formula & symmetry & theory & result \\
\hline
Ag$_{2}$HgCl$_{2}$F$_{2}$ & C2/m, No. 12 & r2SCAN meta-GGA & number of 2p electrons per fluorine atom in filled states 5.7; mean energy of the filled fluorine 2p states measured from the valence band edge -3.72 eV \\
TlBaI3 & R-3 & r2SCAN+rVV10 & number of 6s electrons per thallium atom in filled states 2.0; mean energy of the filled thallium 6s states measured from the valence band edge -3.82 eV; number of 6p electrons per thallium atom in filled states 0.9; number of 5p electrons per barium atom in filled states 6.0; mean energy of the filled barium 5p states measured from the valence band edge -12.45 eV; number of 5p electrons per iodine atom in filled states 5.6 \\
CuTiSn$_{2}$S$_{5}$ & Cmc2$_{1}$, No. 36 & r2SCAN+rVV10 & number of 5p electrons per tin atom in filled states 1.7; number of 3p electrons per sulfur atom in filled states 4.6; centroid of the occupied S 3p PDOS (E$_{F}$ = 0) -3.32 eV \\
C$_{6}$H$_{6}$IN & P3$_{2}$, No. 145 & r2SCAN+rVV10 & number of 2p electrons per carbon atom in filled states 2.8; mean energy of the filled carbon 2p states measured from the valence band edge -5.07 eV; number of 1s electrons per hydrogen atom in filled states 0.6; mean energy of the filled hydrogen 1s states measured from the valence band edge -6.55 eV; number of 2p electrons per nitrogen atom in filled states 4.1; mean energy of the filled nitrogen 2p states measured from the valence band edge -5.68 eV \\
La$_{2}$Ag$_{3}$Au$_{4}$ & Fmmm, No. 69 & r2SCAN meta-GGA & number of 5d electrons per gold atom in filled states 9.6; centroid of the occupied Au 5d PDOS (E$_{F}$ = 0) -4.60 eV \\
Mg2Pt5Sn & Pbam & r2SCAN meta-GGA & number of 5d electrons per platinum atom in filled states 9.2; centroid of the occupied Pt 5d PDOS (E$_{F}$ = 0) -3.41 eV; number of 5s electrons per tin atom in filled states 1.4; centroid of the occupied Sn 5s PDOS (E$_{F}$ = 0) -8.88 eV; number of 5p electrons per tin atom in filled states 3.0; centroid of the occupied Sn 5p PDOS (E$_{F}$ = 0) -4.61 eV \\
Gd$_{3}$WB$_{7}$ & Cmcm, No. 63 & r2SCAN meta-GGA & number of 2p electrons per boron atom in filled states 2.4; centroid of the occupied B 2p PDOS (E$_{F}$ = 0) -3.71 eV \\
CrIrBr6 & C2 & r2SCAN+U+rVV10 & number of 3d electrons per chromium atom in filled states 4.6; mean energy of the filled chromium 3d states measured from the valence band edge -2.95 eV; number of 5d electrons per iridium atom in filled states 7.6; mean energy of the filled iridium 5d states measured from the valence band edge -2.27 eV; number of 4p electrons per bromine atom in filled states 5.3; mean energy of the filled bromine 4p states measured from the valence band edge -3.02 eV \\